Q: What does r2SCAN give for Hf2TiRh (P4/mmm)?
A: The mean Bader basin volume (Hf) is 17.9 Å³, the mean Bader basin volume (Ti) is 15.0 Å³ and the mean Bader basin volume (Rh) is 23.0 Å³.

Q: What does r2SCAN give for Ti2Fe2CoIrGa2 (P-4m2)?
A: The mean Bader basin volume (Ti) is 8.9 Å³, the mean Bader basin volume (Fe) is 12.7 Å³, the mean Bader basin volume (Co) is 13.9 Å³, the mean Bader basin volume (Ir) is 19.8 Å³ and the mean Bader basin volume (Ga) is 12.0 Å³.

Q: What does r²SCAN+U+rVV10 give for CsGeVCl6 (P312, trigonal)?
A: The mean Bader basin volume (Cs) is 38.5 Å³, the mean Bader basin volume (Ge) is 15.9 Å³, the mean Bader basin volume (V) is 9.4 Å³ and the mean Bader basin volume (Cl) is 31.5 Å³.

Task: estimate the r2SCAN result for Hf2NbGa2 (P4/mbm, tetragonal).
Answer: mean Bader basin volume (Hf) 15.6 Å³, mean Bader basin volume (Nb) 20.4 Å³ and mean Bader basin volume (Ga) 20.1 Å³

Q: What does r2SCAN give for NaSr4B3N6 (Im-3m, cubic)?
A: The mean Bader basin volume (Na) is 7.3 Å³, the mean Bader basin volume (Sr) is 17.9 Å³, the mean Bader basin volume (B) is 3.7 Å³ and the mean Bader basin volume (N) is 20.7 Å³.

Task: estimate the r2SCAN result for LaRhC2 (P41).
Answer: mean Bader basin volume (La) 20.0 Å³, mean Bader basin volume (Rh) 18.5 Å³ and mean Bader basin volume (C) 11.1 Å³

Q: What does r2SCAN give for HfZr2NiIr2Al3 (Amm2, orthorhombic)?
A: The mean Bader basin volume (Hf) is 13.4 Å³, the mean Bader basin volume (Zr) is 13.4 Å³, the mean Bader basin volume (Ni) is 25.0 Å³, the mean Bader basin volume (Ir) is 28.7 Å³ and the mean Bader basin volume (Al) is 9.3 Å³.

Q: What does r²SCAN+rVV10 give for MnNbS4 (C2/m, monoclinic)?
A: The mean Bader basin volume (Mn) is 9.4 Å³, the mean Bader basin volume (Nb) is 11.9 Å³ and the mean Bader basin volume (S) is 23.8 Å³.

Task: estimate the r2SCAN result for Th6AsSe2S3 (C2/m, monoclinic).
Answer: mean Bader basin volume (Th) 23.6 Å³, mean Bader basin volume (As) 29.4 Å³, mean Bader basin volume (Se) 28.1 Å³ and mean Bader basin volume (S) 24.2 Å³

Q: What does r2SCAN give for AgNi2S4 (Fd-3m, cubic)?
A: The mean Bader basin volume (Ag) is 20.1 Å³, the mean Bader basin volume (Ni) is 9.6 Å³ and the mean Bader basin volume (S) is 19.9 Å³.

Q: What does r2SCAN give for Sc3Ni2Al4 (P-6, hexagonal)?
A: The mean Bader basin volume (Sc) is 11.4 Å³, the mean Bader basin volume (Ni) is 24.0 Å³ and the mean Bader basin volume (Al) is 16.7 Å³.

Task: estimate the r²SCAN+U result for SrCoRuO5 (C2/c, monoclinic).
Answer: mean Bader basin volume (Sr) 16.3 Å³, mean Bader basin volume (Co) 9.8 Å³, mean Bader basin volume (Ru) 9.7 Å³ and mean Bader basin volume (O) 13.4 Å³